First-principles data

1. Mn2Ni5Ga in I4/mmm: r²SCAN largest spin magnetic moment in an atom-centered sphere 3.55 μ_B
2. CaNiO3 in Pnma, (010) surface plane, spin polarization neglected: r²SCAN (remark: may be polar) surface energy per unit area 1.1 J/m^2